1. tetragonal La2Pd4AuAl3 in No. 115: r²SCAN imaginary part of the interband dielectric function at 0.5 eV 122, imaginary part of the interband dielectric function at 0.75 eV 53, imaginary part of the interband dielectric function at 1 eV 32, imaginary part of the interband dielectric function at 1.25 eV 22, imaginary part of the interband dielectric function at 1.5 eV 16, imaginary part of the interband dielectric function at 2 eV 11